With r2SCAN+U, we obtain for CaCu$_3$Cr$_2$Sb$_2$O$_{12}$ (No. 201) an energy above hull of 12 meV/atom, a density of 6.17 g/cm³ and a formation energy with spin-orbit coupling of -1.808 eV/atom.
With r²SCAN, we obtain for InTiSbO$_6$ (No. 163) an energy above hull of 48 meV/atom, a cohesive energy of 5.17 eV/atom, a density of 6.01 g/cm³ and a formation energy with spin-orbit coupling of -2.204 eV/atom.
Calculations on Ba$_6$Y$_2$Al$_4$O$_{15}$ (No. 13) with r²SCAN yield an energy above hull of 0.0 meV/atom, a cohesive energy of 6.19 eV/atom and a density of 5.27 g/cm³. Experimentally, Ba6Y2Al4O15 (phase not stated) has a density of 5.29 g/cm³ (theoretical full density).
Calculations on Ra$_2$GdNpO$_6$ (No. 225) with r2SCAN+U yield an energy above hull of 0.0 meV/atom and a density of 9.03 g/cm³.
With r²SCAN, we obtain for zinc tellurite (ZnTeO$_3$) (No. 14) an energy above hull of 33 meV/atom, a cohesive energy of 3.75 eV/atom, a density of 5.49 g/cm³ and a formation energy with spin-orbit coupling of -1.283 eV/atom. As measured, ZnTeO3 (Pbca) has a density of 5.31 g/cm³ (experimental, not X-ray density) and a formation enthalpy of -717.4 kJ/mol (crystalline).
Calculations on CsK2Au3P2 (R-3m) with r2SCAN+rVV10 yield an energy above hull of 0.0 meV/atom, a cohesive energy of 3.22 eV/atom, a density of 6.61 g/cm³ and a formation energy with spin-orbit coupling of -0.574 eV/atom.
With r2SCAN+rVV10, we obtain for ScPSe$_4$ (No. 2) an energy above hull of 0.0 meV/atom, a cohesive energy of 3.96 eV/atom and a density of 4.30 g/cm³.
Calculations on K$_2$ThS$_3$ (No. 12) with r2SCAN+rVV10 yield an energy above hull of 0.0 meV/atom, a cohesive energy of 4.89 eV/atom, a density of 3.93 g/cm³ and a formation energy with spin-orbit coupling of -1.986 eV/atom.